Simulation summary

monoclinic KCoPO$_4$·H$_2$O [#7]; r²SCAN+U and HSE06 (remark: signs depend on the cell's orientation); piezoelectric charge coefficient d31: 2.6 pC/N; piezoelectric charge coefficient d32: -1.1 pC/N; piezoelectric charge coefficient d33: -1.6 pC/N; piezoelectric charge coefficient d35: 0.7 pC/N
rhombohedral SnGeTe$_2$ [#160]; r²SCAN+rVV10 and r²SCAN (remark: signs depend on the cell's orientation); piezoelectric charge coefficient d15: -46.4 pC/N; piezoelectric charge coefficient d22: 20.9 pC/N; piezoelectric charge coefficient d31: 12.4 pC/N; piezoelectric charge coefficient d33: -63.9 pC/N